First-principles data

crystal & space group & functional & calculated minimum direct band gap [eV] \\
\hline
AlSiCN & P3m1, no. 156 & HSE06 & 5.43 \\